{"compound": "BiSbSeTe2", "space_group": "R3m", "system": "sheet, 2 layers", "method": "PET-MAD-S 1.6+D3(BJ) (machine-learned potential)", "cleavage energy [J/m²]": 0.36}
{"compound": "W2CrReB4", "space_group": "Pmm2", "system": "nonmagnetic calculation", "method": "r2SCAN", "density [g/cm³]": 13.80, "cohesive energy [eV/atom]": 6.78, "states at Fermi level [per eV per atom]": 0.52}
{"compound": "InAl4As5", "space_group": "Cc", "method": "HSE06", "calculated least direct gap [eV]": 2.27}
{"compound": "CdSb8As", "space_group": "R-3m", "method": "r2SCAN+rVV10", "least plasma energy over polarisations [eV]": 6.66, "mean ε2 of the transitions between bands from 800 to 2500 nm": 86.7}
{"compound": "SrPd2Al2", "space_group": "P4/nmm", "method": "r2SCAN, for the best-conducting or the mean polarisation", "energy of the lowest plasmon for the best-conducting or the mean polarisation [eV]": 11.84}
{"compound": "Ba2GaTaO6", "space_group": "Cmcm", "method": "HSE06", "calculated band gap [eV]": 4.51}
{"compound": "Al4Sb3As", "space_group": "P-43m", "method": "LDA", "bulk modulus [GPa]": 60}
{"compound": "indium(III) nitride (InN)", "space_group": "F-43m", "method": "PBEsol", "Vickers hardness (empirical estimate) [GPa]": 7.958, "longitudinal speed of sound in a polycrystal [km/s]": 5.458, "transverse speed of sound in a polycrystal [km/s]": 2.768, "elastic Debye temperature [K]": 370.1, "observed": "InN (P63mc): Vickers hardness 11.2 GPa, Debye temperature 660 K (calorimetric, fit over narrow temperature range, heat capacity Debye fit)"}